Simulation summary

| Crystal | Space group | Method | Remark | Result |
|---|---|---|---|---|
| Pt3ZrO | Pm-3m | DFT-r2SCAN | - | mass density 14.54 g/cm³; ⟨dNN⟩ 2.324 angstrom; lattice parameter a 4.292 angstrom; average nearest-neighbor distance at the 2-coordinate Pt site 2.146 angstrom |
| amorphous Sn56Ga24Zn20 oxide | - | r²SCAN+rVV10 | a learned potential made the glass | ρ 6.150 g/cm³; Young modulus 118.359 GPa; average coordination number of the cations 5.320; average bond length 2.018 angstrom; formation energy E_f -1.783 eV per atom |